Simulation summary

With PET-OMat-S (machine-learned potential), we obtain for rhombohedral Sb in R-3m a unit cell volume (hexagonal axes, 6 atoms) of 192.2 Å³.